Crystal  Space group  Functional  Remark  Result
ScMg2Ir2  Cmmm, orthorhombic  r²SCAN  -  energy above hull 93 meV/atom; cohesive energy 4.93 eV/atom; states at Fermi level 0.29 per eV per atom; unenhanced Sommerfeld coefficient 3.45 mJ/(mol K²); density 8.85 g/cm³; formation energy with spin-orbit coupling -0.566 eV/atom
ScZr5Ru4  P4/mmm, tetragonal  r²SCAN  -  energy above hull 54 meV/atom; cohesive energy 6.31 eV/atom; states at Fermi level 0.45 per eV per atom; unenhanced Sommerfeld coefficient 10.6 mJ/(mol K²); density 8.06 g/cm³
DyCuSn  P63mc  r²SCAN  4f levels left out  energy above hull 0.0 meV/atom; states at Fermi level 0.12 per eV per atom; unenhanced Sommerfeld coefficient 0.84 mJ/(mol K²); density 8.96 g/cm³; formation energy with spin-orbit coupling -0.681 eV/atom
Sc4Ni2PdAu  R-3m, rhombohedral  r²SCAN  -  energy above hull 34 meV/atom; cohesive energy 4.76 eV/atom; states at Fermi level 0.62 per eV per atom; unenhanced Sommerfeld coefficient 11.76 mJ/(mol K²); density 7.24 g/cm³; formation energy with spin-orbit coupling -0.656 eV/atom
Zr2RuIn  P2/m, monoclinic  r²SCAN  -  energy above hull 93 meV/atom; cohesive energy 5.50 eV/atom; states at Fermi level 0.69 per eV per atom; unenhanced Sommerfeld coefficient 6.48 mJ/(mol K²); density 8.29 g/cm³
Mn3Ir4Al  Pmmm, orthorhombic  r²SCAN  -  energy above hull 41 meV/atom; cohesive energy 5.80 eV/atom; states at Fermi level 0.46 per eV per atom; unenhanced Sommerfeld coefficient 8.64 mJ/(mol K²); density 14.43 g/cm³; formation energy with spin-orbit coupling -0.561 eV/atom
MgAg4Al2  I4/mmm, tetragonal  r²SCAN  -  energy above hull 95 meV/atom; cohesive energy 2.93 eV/atom; states at Fermi level 0.24 per eV per atom; unenhanced Sommerfeld coefficient 3.92 mJ/(mol K²); density 6.72 g/cm³
Zr3WFe8  R3m  r²SCAN  -  energy above hull 84 meV/atom; cohesive energy 5.27 eV/atom; states at Fermi level 0.60 per eV per atom; unenhanced Sommerfeld coefficient 17.0 mJ/(mol K²); density 8.70 g/cm³; formation energy with spin-orbit coupling -0.069 eV/atom
NaRh2GeAs  I4mm  r²SCAN  -  energy above hull 0.0 meV/atom; cohesive energy 4.34 eV/atom; states at Fermi level 0.26 per eV per atom; unenhanced Sommerfeld coefficient 3.10 mJ/(mol K²); density 7.08 g/cm³
Ta6NiRu  Pm-3, cubic  r²SCAN  -  energy above hull 72 meV/atom; cohesive energy 7.52 eV/atom; states at Fermi level 0.63 per eV per atom; unenhanced Sommerfeld coefficient 11.92 mJ/(mol K²); density 15.57 g/cm³; formation energy with spin-orbit coupling -0.188 eV/atom
YVSb3  Pbcm  r²SCAN  -  energy above hull 36 meV/atom; cohesive energy 3.92 eV/atom; states at Fermi level 0.35 per eV per atom; unenhanced Sommerfeld coefficient 4.10 mJ/(mol K²); density 6.90 g/cm³; formation energy with spin-orbit coupling -0.638 eV/atom
TiFe3  P4/mmm, tetragonal  r²SCAN  -  energy above hull 43 meV/atom; cohesive energy 4.79 eV/atom; states at Fermi level 0.54 per eV per atom; unenhanced Sommerfeld coefficient 5.12 mJ/(mol K²); density 7.20 g/cm³